First-principles data

orthorhombic BeSiAs₂ (No. 33) by PBEsol => wavenumber of the lowest-lying optical phonon at the Brillouin zone centre (negative if imaginary) 81.22 cm^-1
trigonal NbTi₂SiC₄ (No. 156) by PBEsol => wavenumber of the lowest-lying optical phonon at the Brillouin zone centre (negative if imaginary) 77.37 cm^-1
trigonal NaMgAgF₆ (No. 149) by PBEsol (remark: doubtful: the cells may be in different spin or electronic states, so their differences needn't come from the stated change) => wavenumber of the lowest-lying optical phonon at the Brillouin zone centre (negative if imaginary) -71.83 cm^-1
monoclinic SnPt₃Se₈ (No. 12) by r2SCAN+D3(BJ) => wavenumber of the lowest-lying optical phonon at the Brillouin zone centre (negative if imaginary) 25.76 cm^-1
tetragonal CuTi₄Al₅ (No. 123) by HSE06 => wavenumber of the lowest-lying optical phonon at the Brillouin zone centre (negative if imaginary) 86.64 cm^-1
trigonal Hf₂WS₃Te₃ (No. 156) by r2SCAN+rVV10 => wavenumber of the lowest-lying optical phonon at the Brillouin zone centre (negative if imaginary) 19.02 cm^-1
rhombohedral Zr₃Mg₂ (No. 166) by MACE-MPA-0 (machine-learned potential) => wavenumber of the lowest-lying optical phonon at the Brillouin zone centre (negative if imaginary) 105.4 cm^-1
tetragonal Hg₃Zn₂Te₅ (No. 119), uniaxial strain ε = -2.4% along [001] by PBEsol => wavenumber of the lowest-lying optical phonon at the Brillouin zone centre (negative if imaginary) 19.75 cm^-1
monoclinic Rh₆Cu₃AlIn₂ (No. 12) by r2SCAN => wavenumber of the lowest-lying optical phonon at the Brillouin zone centre (negative if imaginary) 58.78 cm^-1
trigonal CaMgPd₂Si₂ (No. 164) by GAM => wavenumber of the lowest-lying optical phonon at the Brillouin zone centre (negative if imaginary) 96.79 cm^-1
hexagonal Pt₂B (No. 194) by PET-OMat-S (machine-learned potential) => wavenumber of the lowest-lying optical phonon at the Brillouin zone centre (negative if imaginary) 21.39 cm^-1
Sr2P2O7 (C2/m), +3.38% shear strain between [001] and [010] by PBEsol => wavenumber of the lowest-lying optical phonon at the Brillouin zone centre (negative if imaginary) 48.74 cm^-1, relative permittivity ε_r (electronic contribution, averaged over directions) 2.735, mean long-wavelength refractive index 1.654
rhombohedral CsK₂InCl₆ (No. 146) by r2SCAN => wavenumber of the lowest-lying optical phonon at the Brillouin zone centre (negative if imaginary) 38.79 cm^-1, relative permittivity ε_r (electronic contribution, averaged over directions) 2.400, mean long-wavelength refractive index 1.549, birefringence Δn (n_e − n_o) -0.004
tetragonal YBiO₂I₂ (No. 99), biaxial ε_∥ = +1%, (001) plane by MACE-MPA-0+D3(BJ) (machine-learned potential) => wavenumber of the lowest-lying optical phonon at the Brillouin zone centre (negative if imaginary) 39.95 cm^-1
hexagonal KAgTe (No. 194) by SevenNet-l3i5 (machine-learned potential) => wavenumber of the lowest-lying optical phonon at the Brillouin zone centre (negative if imaginary) 30.52 cm^-1
tetragonal ScHfZn₄ (No. 123) by PBEsol => wavenumber of the lowest-lying optical phonon at the Brillouin zone centre (negative if imaginary) 85.31 cm^-1, phonon contribution to the basal-plane electrical resistivity at 300 K 15.54 μΩ cm, ρ_ph(300 K) along c 24.83 μΩ cm, EPC constant λ 0.405, electron mean free path (EMFP) at 300 K 5.745 nm
tetragonal NaBZrO₄ (No. 82) by HSE06 => wavenumber of the lowest-lying optical phonon at the Brillouin zone centre (negative if imaginary) 125.5 cm^-1
trigonal GaAlNP (No. 156) by PBEsol => wavenumber of the lowest-lying optical phonon at the Brillouin zone centre (negative if imaginary) 66.00 cm^-1
Ag2HgGeTe4 (I-4) by r2SCAN => wavenumber of the lowest-lying optical phonon at the Brillouin zone centre (negative if imaginary) 20.18 cm^-1
cubic Pt₃Rh (No. 221), at 6 GPa by HSE12s+SOC => wavenumber of the lowest-lying optical phonon at the Brillouin zone centre (negative if imaginary) 137.8 cm^-1
monoclinic Rb₂ThCl₄IBr (No. 8), constrained to the Cs₂ThCl₄IBr lattice by HSE06 => wavenumber of the lowest-lying optical phonon at the Brillouin zone centre (negative if imaginary) 11.29 cm^-1
tetragonal Cs₂Li₄Br₅Cl (No. 121) by PBEsol => wavenumber of the lowest-lying optical phonon at the Brillouin zone centre (negative if imaginary) 46.40 cm^-1
trigonal Pb₂CdI₆ (No. 162), biaxial ε_∥ = -2.25%, (0001) plane by r2SCAN+D3(BJ) => wavenumber of the lowest-lying optical phonon at the Brillouin zone centre (negative if imaginary) 20.58 cm^-1
tetragonal Hg₂SnGeP₄ (No. 82) by PET-MAD-S 1.6 (machine-learned potential) => wavenumber of the lowest-lying optical phonon at the Brillouin zone centre (negative if imaginary) 41.13 cm^-1
Mg6HgO7 (Immm) by PBEsol => wavenumber of the lowest-lying optical phonon at the Brillouin zone centre (negative if imaginary) -98.03 cm^-1, relative permittivity ε_r (electronic contribution, averaged over directions) 4.214, mean long-wavelength refractive index 2.053
triclinic As₄S₃O (No. 1), biaxial ε_∥ = +1.5%, (001) plane by PET-OMAD-S+D3(BJ) (machine-learned potential) => wavenumber of the lowest-lying optical phonon at the Brillouin zone centre (negative if imaginary) 33.94 cm^-1
NaLa2TaO6 (P21/c), +1.5% shear strain between [010] and [100] by HSE06 => wavenumber of the lowest-lying optical phonon at the Brillouin zone centre (negative if imaginary) 59.96 cm^-1
rhombohedral Sn₂Si₃Ge₅ (No. 160), +1.5% shear deformation between [0001] and [1-100] by PET-OMAD-S (machine-learned potential) => wavenumber of the lowest-lying optical phonon at the Brillouin zone centre (negative if imaginary) 31.16 cm^-1
cubic In₂Bi (No. 225) by vdW-DF-cx (remark: doubtful: differences from other cells or methods may come from unequal k-meshes, smearings or other settings) => wavenumber of the lowest-lying optical phonon at the Brillouin zone centre (negative if imaginary) 74.63 cm^-1
tetragonal Ti₂Pt₂Ni₂InAl (No. 115), at 3 GPa by PBEsol => wavenumber of the lowest-lying optical phonon at the Brillouin zone centre (negative if imaginary) 69.19 cm^-1
rhombohedral AlB₄Sb₅ (No. 160) by PET-OMat-S (machine-learned potential) => wavenumber of the lowest-lying optical phonon at the Brillouin zone centre (negative if imaginary) 45.62 cm^-1
AgZn3InO5 (P1) by MACE-MPA-0 (machine-learned potential) => wavenumber of the lowest-lying optical phonon at the Brillouin zone centre (negative if imaginary) 42.47 cm^-1